Calculated properties

chalcopyrite magnesium germanium phosphide, +3% biaxial strain in the (001) plane
functional: SCAN
V/N: 22 Å^3/atom

Mn3Pt12Si (P4/mmm, no. 123)
functional: DFT-r2SCAN
V/N: 15 Å^3/atom

Cu2MgSSe3Si (Cm, no. 8)
functional: r2SCAN+rVV10
V/N: 21 Å^3/atom

FrSe3Sn (P-1, no. 2)
functional: r2SCAN+rVV10
V/N: 35 Å^3/atom

Ca2GaGe3Rh4 (P-4m2, no. 115)
functional: DFT-r2SCAN
V/N: 18 Å^3/atom

Cd2S3TeZn2 (C2, no. 5)
functional: r2SCAN+rVV10
V/N: 24 Å^3/atom

BNi3Sr (Imma, no. 74)
functional: DFT-r2SCAN
V/N: 15 Å^3/atom

CrMnNb2 (Fm-3m, no. 225)
functional: DFT-r2SCAN
V/N: 14 Å^3/atom